With HSE06, we obtain for Mg on Hf's site next to Sr on Hf's site in HfZrO4 (space group Pc) (an ordered alloy) (remark: the host may rearrange around Mg_Hf–Sr_Hf(-2)) a complex binding energy for Mg(Hf)⁻² + Sr(Hf)⁰ -> (Mg(Hf)-Sr(Hf))⁻² (positive means attraction) of 1.18 eV.